Simulation summary

With DFT-r2SCAN, we obtain for Cu as a dilute alloying solute in Al<sub>9</sub>Co<sub>2</sub> in P2<sub>1</sub>/c, monoclinic (remark: it replaces Co; with a chemical potential of -1.56 eV for the replaced atom) an E<sub>sol</sub> relative to the pure solute element of -0.35 eV.